Simulation summary

| Compound | Symmetry | Functional | Remark | Result |
|---|---|---|---|---|
| Zn2NiTi | Fm-3m | DFT-r2SCAN | - | enthalpy of formation -0.23 eV atom⁻¹ |
| MoNbN | P4/nmm | optB86b-vdW | - | volume 12.4 Å3/atom |
| germanium carbide (GeC) | R-3m | PBEsol on HSE06 bands+SOC | doubtful | spherically averaged electron mobility μ_n (300 K) 461.6 cm2/V·s; electron mobility parallel to c at 300 K 603.7 cm2/V·s; electron mobility parallel to the applied stress at 300 K 603.7 cm2/V·s; hole mobility at 300 K averaged over x, y and z 549.1 cm2/V·s; hole mobility perpendicular to the c axis at 300 K 769.4 cm2/V·s; μ_h,c (300 K) 108.7 cm2/V·s |
| PtCd2O4 | Pbam | an optimally tuned hybrid (PBE-based, with a spin-orbit correction) | - | excess of the minimum direct energy gap over E_g as predicted by the optimally tuned hybrid 0.10 eV |